DFT results

According to PET-OMat-S (machine-learned potential), HfTiSi2 [P21/m] has a cell volume V of 129.0 Å³ and a number of atoms in the cell of 8.
At the GGA-PBE level, CaCu5-type LaCo5 [P6/mmm] shows a unit cell volume of 86.98 Å³, a number of formula units Z of 1 and a volume per atom of 14.50 Å³.